First-principles data

Formula  Space group  Theory  Remark  Formation energy [eV per atom]
AgLaPb  P6₃mc, no. 186  SOGGA  doubtful: it includes the strain energy of another functional's geometry  -0.50